First-principles data

We ran r²SCAN-L on cubic TbPtSb (F-43m, cubic) and found that its unit cell volume is 293.1 Å³ and its number of atoms in the cell is 12.
When HfTi7N4 (Imm2) is calculated with GFN1-xTB (tight binding), the unit cell volume is 300.8 Å³ and the number of atoms in the cell is 24.
We ran r2SCAN on La6Ni6P17 (I-43m) and found that its unit cell volume (Z = 2) is 1060 Å³.
When orthorhombic Ba₃LaRuZnO₈ (Amm2, orthorhombic) is calculated with r2SCAN, the unit cell volume (28 atoms) is 427.2 Å³.
When hexagonal VB₂ is calculated with RPBE, the unit cell volume (3 atoms) is 23.94 Å³.
We ran vdW-DF-cx on LiNbF6 (Fm-3m) and found that its unit cell volume (32 atoms) is 498.3 Å³ and its volume per atom is 15.57 Å³.
We ran r2SCAN on orthorhombic ZnAlON (Pmc2₁, orthorhombic) and found that its unit cell volume (Z = 2) is 88.16 Å³.
When cubic Rh₄Cd₃Pb (Im-3m, cubic) is calculated with PBEsol, the unit cell volume is 261.0 Å³ and the number of atoms in the cell is 16.
When rhombohedral Ti₂InN (R-3m, rhombohedral) is calculated with r²SCAN+SOC, the unit cell volume (hexagonal axes) is 172.1 Å³ and the number of atoms in the cell is 12.
When Al2Ga2Se4TeS (P1) is calculated with PET-OMat-S+D3(BJ) (machine-learned potential), the unit cell volume is 545.5 Å³ and the number of formula units Z is 2.
When rhombohedral Nd₂(O₂)₃ (R-3c, rhombohedral) is calculated with r2SCAN, the unit cell volume (hexagonal axes) is 625.0 Å³ and the number of atoms in the cell is 48.
When rhombohedral NiFe₂TcO₆ (R3, rhombohedral) is calculated with r²SCAN+U, the unit cell volume (hexagonal axes, Z = 3) is 310.2 Å³.
We ran HSE06 on monoclinic Mg₃Zn₅Pt₄O₁₆ (Cm, monoclinic) and found that its unit cell volume is 1239 Å³ and its number of formula units Z is 4.
We ran PBE on Pt2PdSi (P21/m) and found that its unit cell volume (8 atoms) is 132.0 Å³.
When cubic Cs₃RbAu₄ (Pm-3m, cubic) is calculated with r2SCAN, the unit cell volume is 374.8 Å³, the number of formula units Z is 1 and the volume per atom is 46.85 Å³.
When tetragonal Cu₂TlGaS₄ (I-4, tetragonal) is calculated with WC, the unit cell volume (Z = 2) is 326.5 Å³.